Computed values

With r2SCAN+U, we obtain for NpO3 [I4/mcm] a formation energy relative to the convex hull of 0.0 meV per atom and a mass density of 6.57 g/cm^3.

Calculations on Rb2HgF6 [Fm-3m] with r²SCAN yield a formation energy relative to the convex hull of 22 meV per atom, an E_coh of 2.79 eV/atom, a mass density of 4.91 g/cm^3 and a SOC-corrected formation energy of -2.002 eV/atom.